First-principles data

With r²SCAN+rVV10 shifted to the HSE06 gap, we obtain for Ba2MnP2 [Ibam] a refractive index extrapolated to infinite wavelength of 2.99, a high-frequency dielectric constant ε_∞ of 8.95, a real part of the complex refractive index at 589 nm of 3.46, a long-wavelength refractive-index anisotropy of 0.271, an optical birefringence at 589 nm of 0.985 and a direct optical absorption onset E_onset at 1 μm⁻¹ of 1.46 eV.

With r²SCAN+U shifted to the HSE06 gap, we obtain for CoCu2GaO4 [P-3m1, No. 164] a refractive index extrapolated to infinite wavelength of 2.48, a high-frequency dielectric constant ε_∞ of 6.14, a real part of the complex refractive index at 589 nm of 2.69, a long-wavelength refractive-index anisotropy of 0.217, an optical birefringence at 589 nm of 0.299 and a direct optical absorption onset E_onset at 1 μm⁻¹ of 3.13 eV.

Calculations on Hg2MgSSe2 [Cmc21, No. 36] with r²SCAN+rVV10 shifted to the HSE06 gap yield a refractive index extrapolated to infinite wavelength of 2.63, a high-frequency dielectric constant ε_∞ of 6.89, a real part of the complex refractive index at 589 nm of 2.82, a long-wavelength refractive-index anisotropy of 0.024, an optical birefringence at 589 nm of 0.072 and a direct optical absorption onset E_onset at 1 μm⁻¹ of 1.34 eV.

With r²SCAN shifted to the HSE06 gap, we obtain for Cs2F5HgRb [Immm, No. 71] a refractive index extrapolated to infinite wavelength of 1.55, a high-frequency dielectric constant ε_∞ of 2.39, a real part of the complex refractive index at 589 nm of 1.56, a long-wavelength refractive-index anisotropy of 0.020, an optical birefringence at 589 nm of 0.024 and an Abbe number (ν_d) of 51.

Calculations on O6Pb3S [Cmcm, No. 63] with r²SCAN+rVV10 shifted to the HSE06 gap yield a refractive index extrapolated to infinite wavelength of 1.99, a high-frequency dielectric constant ε_∞ of 3.97, a real part of the complex refractive index at 589 nm of 2.05, a long-wavelength refractive-index anisotropy of 0.037, an optical birefringence at 589 nm of 0.040 and an Abbe number (ν_d) of 24.

With r²SCAN+rVV10 shifted to the HSE06 gap, we obtain for C10H5Cl4NS2 [P21, No. 4] a refractive index extrapolated to infinite wavelength of 1.89, a high-frequency dielectric constant ε_∞ of 3.59, a real part of the complex refractive index at 589 nm of 1.96, a long-wavelength refractive-index anisotropy of 0.410, an optical birefringence at 589 nm of 0.478 and an Abbe number (ν_d) of 17.

Calculations on I5InPb2 [I4/mcm, No. 140] with r²SCAN shifted to the HSE06 gap with spin–orbit coupling yield a refractive index extrapolated to infinite wavelength of 2.79, a high-frequency dielectric constant ε_∞ of 7.79, a real part of the complex refractive index at 589 nm of 3.35, a long-wavelength refractive-index anisotropy of 0.065, an optical birefringence at 589 nm of 0.046 and a direct optical absorption onset E_onset at 1 μm⁻¹ of 2.23 eV.

Calculations on Br6CeCsLi2 [R-3, No. 148] with r²SCAN+U shifted to the HSE06 gap yield a refractive index extrapolated to infinite wavelength of 1.58, a high-frequency dielectric constant ε_∞ of 2.51, a real part of the complex refractive index at 589 nm of 1.60, a long-wavelength refractive-index anisotropy of 0.014, an optical birefringence at 589 nm of 0.015 and an Abbe number (ν_d) of 51.

With r²SCAN shifted to the HSE06 gap, we obtain for ClN3Pb [P21/m, No. 11] a refractive index extrapolated to infinite wavelength of 2.27, a high-frequency dielectric constant ε_∞ of 5.15, a real part of the complex refractive index at 589 nm of 2.38, a long-wavelength refractive-index anisotropy of 0.724, an optical birefringence at 589 nm of 0.851 and an Abbe number (ν_d) of 15.

Calculations on BiCl8KZn2 [R-3, No. 148] with r²SCAN+rVV10 shifted to the HSE06 gap yield a refractive index extrapolated to infinite wavelength of 1.88, a high-frequency dielectric constant ε_∞ of 3.52, a real part of the complex refractive index at 589 nm of 1.93, a long-wavelength refractive-index anisotropy of 0.011, an optical birefringence at 589 nm of 0.013 and an Abbe number (ν_d) of 24.

Calculations on ScPS4 [P21/c] with r²SCAN+rVV10 shifted to the HSE06 gap yield a refractive index extrapolated to infinite wavelength of 2.41, a high-frequency dielectric constant ε_∞ of 5.80, a real part of the complex refractive index at 589 nm of 2.54, a long-wavelength refractive-index anisotropy of 0.197, an optical birefringence at 589 nm of 0.243 and an Abbe number (ν_d) of 13.

With r²SCAN+rVV10 shifted to the HSE06 gap, we obtain for Cm2Cl3 [C2/m, No. 12] a refractive index extrapolated to infinite wavelength of 2.74, a high-frequency dielectric constant ε_∞ of 7.51, a real part of the complex refractive index at 589 nm of 2.43, a long-wavelength refractive-index anisotropy of 0.372, an optical birefringence at 589 nm of 0.293 and a direct optical absorption onset E_onset at 1 μm⁻¹ of 1.31 eV.